formula  symmetry  case  theory  WF [eV]
titanium gallium oxide (Ti6Ga2O)  No. 225  (100) slab, terminated by Ti4O over Ti2Ga2  r2SCAN  4.00
Y-Mg-Cu compound YMg4Cu  No. 65  (010) slab, terminated by 2 Mg over 3 Mg  r2SCAN  3.43
barium niobium oxide (Ba3Nb16O23)  No. 65  (010) slab  r2SCAN  2.45
lanthanum palladium silicide (La3Pd5Si)  No. 74  (121) slab  r2SCAN  2.95
Y5Ir2  C2/c  (001) surface, 7.1 Å film  HSE06  3.04
L12 LaPd3  Pm-3m  (100) surface, ending in LaPd over 2 Pd  r2SCAN  3.08
Sc-Ti-Fe compound ScTiFe4  No. 216  (110) slab, terminated by a half layer of Fe over ScTiFe2  r2SCAN  3.72
Co-Cu-Sn compound Co2CuSn4  No. 166  (0001) slab, 8.7 Å thick film  HSE06  4.16
Sc2SbSe (101) surface  No. 62  terminated by Se over Sc  r2SCAN  3.95
Ca-Mg-In compound Ca3Mg3In2  No. 189  (10-10) slab, 20.8 Å thick film  PBEsol  3.19
yttrium iridium boride (YIr3B2)  No. 191  (10-10) slab, terminated by YIr over B  r2SCAN  4.75
Y-Sc-Cu compound Y4ScCu5  No. 123  (101) slab, 13.3 Å thick film  HSE12s  3.37